First-principles data

Compound, Symmetry, Method, Result, observed
normal spinel MgAl₂O₄, -, r2SCAN, Raman shift of the strongest line 409 cm^-1; percent area of the most intense Raman band 72; Raman efficiency of the strongest peak 13 ×10⁻⁹ per cm per sr; Tr(ε∞)/3 2.90, electronic permittivity 3 (square of refractive index)
InAsO₃, R3m, r2SCAN, Raman shift of the strongest line 515 cm^-1; percent area of the most intense Raman band 27; Raman efficiency of the strongest peak 55 ×10⁻⁹ per cm per sr; Raman scattering efficiency integrated over the whole spectrum 200 ×10⁻⁹ per cm per sr; Tr(ε∞)/3 3.54, -